DFT results

Formula, Symmetry, Functional, Remark, Result
F7TcTl2, "C2/c, monoclinic", DFT (r2SCAN), -, net magnetic moment per f.u. 0.00 μ_B
Co2FeMn, "P2/m, monoclinic", DFT (PBEsol), another spin order may be lower, total spin moment per formula unit 8.10 μB
BBe4C3NSi3, "P3m1, trigonal", DFT (r2SCAN), -, total magnetic moment 0.00 μB/formula unit
LiMn3O6, "P21/m, monoclinic", r²SCAN+U, -, net magnetic moment per f.u. 4.0 μ_B
Bi2CaMg2, "P-3m1, trigonal", r²SCAN+rVV10, -, total magnetic moment 0.00 μB per formula unit
Ga5O4Ti, "P21/c, monoclinic", DFT (r2SCAN), -, total spin moment per formula unit 0.00 μB
CoAl, Pmmn, DFT-LDA, -, magnetic moment 0.00 μB/formula unit
hexagonal iron germanide, -, DFT (r2SCAN), other calculations of this phase find no net moment, magnetic moment 2.26 μB/formula unit
PbVNSb, P3m1, LAK, another spin order may be lower, net moment 1.39 μB/formula unit
Fe2MnPdPt2, "P4mm, tetragonal", PBEsol+SOC, not the ground state, net moment 10.87 μB/formula unit
ScSe3, "Cmcm, orthorhombic", r²SCAN+D4, -, magnetic moment 0.00 μB per formula unit
FeS5TeV2, "Cm, monoclinic", DFT-LDA, another spin order may be lower, magnetic moment 1.79 μB/formula unit
Mg3SSe2, "P-3m1, trigonal", r²SCAN+rVV10, -, net magnetic moment per f.u. 0.00 μ_B
Y2SiBr, P63/mmc, DFT (r2SCAN), -, net magnetic moment 0.00 μB/formula unit
B7ReTb3, "Cmcm, orthorhombic", DFT (r2SCAN), 4f moments left out, total magnetic moment 0.00 μB per formula unit
MnOs4C2P, I4/mcm, DFT (PBE), another spin order may be lower, total spin moment per formula unit 2.12 μB
SrPdAsO6, P312, DFT (r2SCAN), -, magnetic moment 1.00 μB per formula unit
Fe4Cd3Ge, P4/mmm, optB86b-vdW, another spin order may be lower, net moment per formula unit 7.06 μB
AsO16P3Sb4, "Cm, monoclinic", vdW-DF-cx, -, net magnetic moment 0.00 μB/formula unit
In2N4SrZr, "P3121, trigonal", DFT (r2SCAN), -, magnetic moment 0.00 μB/formula unit
CuGaI4, I-4, r²SCAN+D4, -, net magnetic moment per f.u. 0.00 μ_B
AgRbTe, "Pmma, orthorhombic", r²SCAN+rVV10, -, total spin moment 0.00 μB per formula unit
CrNiS4Ti, "Imma, orthorhombic", DFT (r2SCAN), -, magnetic moment 1.99 μB/formula unit
TiSb2O5, P21/m, hybrid DFT (HSE06), -, magnetic moment per formula unit 0.00 μB